* MnIrAl4 in Pmmm: r2SCAN meta-GGA net magnetic moment 0.00 μB/formula unit
* Hf2CrN3 in Immm: GGA-PBEsol (remark: another spin order may be lower) total spin moment per formula unit 2.14 μB